BaSr3Sb2O (I4mm), electron transport by r2SCAN + SOC (remark: The undoped crystal's own electrons and holes change the coefficient by 10 μV/K or more up to 10¹⁸ per cm³ at 900 K, and the second set's often at heavier doping and lower temperature too. Those values hang on the gap, and on giving electrons and holes the same relaxation time. r2SCAN usually makes a gap too narrow. HSE06 gives these bands a gap of 1.13 eV) -> Seebeck coefficient at 900 K (doping 1e+18 per cm³) -480 μV/K, Seebeck coefficient at 900 K (doping 1e+19 per cm³) -297 μV/K, Seebeck coefficient at 900 K (doping 1e+20 per cm³) -129 μV/K
NaScCl4 (Pbcn), p-type carriers by r2SCAN + SOC (remark: The holes are so heavy that they may hop rather than move in bands, which the calculation assumes) -> Seebeck coefficient at 900 K (doping 1e+18 per cm³) 825 μV/K, Seebeck coefficient at 900 K (doping 1e+19 per cm³) 627 μV/K, Seebeck coefficient at 900 K (doping 1e+20 per cm³) 429 μV/K, Seebeck coefficient at 900 K (doping 1e+21 per cm³) 232 μV/K